Calculated properties

AgGaHg2S4 (I-42m, tetragonal) by r²SCAN => magnetic moment 0.00 μB per formula unit
Cu2PdTaTe4 (P-42m, tetragonal) by r²SCAN (remark: the magnetic order is undecided) => magnetic moment 0.00 μB per formula unit
VO(AsO4) (Cc) by r²SCAN => magnetic moment 0.00 μB per formula unit
Hf2N2Te (P63/mmc) by r²SCAN => magnetic moment 0.00 μB per formula unit
AlBa4La4N3O21Ti7 (P1, triclinic) by r²SCAN => magnetic moment 0.00 μB per formula unit
FeLa2LiO6 (R-3, rhombohedral) by mBJ (remark: not the ground state) => magnetic moment 3.0 μB per formula unit
Ga5As3P2 (C2) by HSE06 => magnetic moment 0.00 μB per formula unit
LaOSb (P4/nmm, tetragonal) by r²SCAN => magnetic moment 0.00 μB per formula unit
FePd6Ag (P4/mmm) by PBE => magnetic moment 4.89 μB per formula unit
HfLu3N4 (R-3m, rhombohedral) by r²SCAN => magnetic moment 0.00 μB per formula unit
AgB2CuS4 (I-4, tetragonal) by HSEsol => magnetic moment 0.00 μB per formula unit
CrFLi3O3 (Pmmm, orthorhombic) by r2SCAN+U (remark: the magnetic order is undecided) => magnetic moment 2.0 μB per formula unit
Hf2MnS3Se3 (Cm, monoclinic) by HSE06 (remark: another spin order may be lower) => magnetic moment 3.00 μB per formula unit
LaTh2ON3 (R-3m) by r2SCAN+rVV10 => magnetic moment 0.00 μB per formula unit
Be2SiSe4 (I-4) by r²SCAN => magnetic moment 0.00 μB per formula unit
AlGeLi (F-43m, cubic) by r²SCAN => magnetic moment 0.00 μB per formula unit
silver orthovanadate (I-42m, tetragonal) by r²SCAN => magnetic moment 0.00 μB per formula unit
Al5Ce4Ni15 (Cmmm, orthorhombic) by r²SCAN (remark: the magnetic order is undecided) => magnetic moment 0.91 μB per formula unit
CaO2Pb (P4/nmm, tetragonal) by r²SCAN => magnetic moment 0.00 μB per formula unit
CrGeS3SeTl (R-3, rhombohedral) by r²SCAN => magnetic moment 0.00 μB per formula unit
tetragonal europium vanadate (I41/amd, tetragonal) by rev-vdW-DF2 => magnetic moment 6.0 μB per formula unit
Co15Ga16Sn (Fm-3m, cubic) by r²SCAN (remark: the magnetic order is undecided) => magnetic moment 1.18 μB per formula unit
MnSe3TlV (Cmcm, orthorhombic) by r²SCAN => magnetic moment 0.00 μB per formula unit
Hg2InPd5 (I4/mmm, tetragonal) by r²SCAN => magnetic moment 0.00 μB per formula unit
sodium iridate (C2/m, monoclinic) by rVV10 => magnetic moment 1.00 μB per formula unit
Cs2MnI4 (P21/m) by r²SCAN => magnetic moment 0.00 μB per formula unit
CuGa4MnSe8 (R3m, rhombohedral) by PBEsol (remark: another spin order may be lower) => magnetic moment 3.52 μB per formula unit
S4SnTi3V2 (P-6m2, hexagonal) by PBE => magnetic moment 0.00 μB per formula unit
Fe2La2Se5 (Cmc21, orthorhombic) by r²SCAN => magnetic moment 0.00 μB per formula unit
BaSrNi2O6 (Fm-3m) by rev-vdW-DF2+SOC (remark: doubtful; another spin order may be lower) => magnetic moment 2.05 μB per formula unit
Fe2HgS4 (Fd-3m, cubic) by r²SCAN (remark: another spin order may be lower) => magnetic moment 2.00 μB per formula unit
B2BiFeO6 (R-3, rhombohedral) by HISS (remark: not the ground state) => magnetic moment 5.0 μB per formula unit